Computed values

Sb2Ga2STe4Se (Cm)
functional: r2SCAN+D3(BJ)
average volume per atom: 28 Å³/atom

Tl2OsO2F4 (C2/m, no. 12)
functional: r2SCAN meta-GGA
average volume per atom: 16 Å³/atom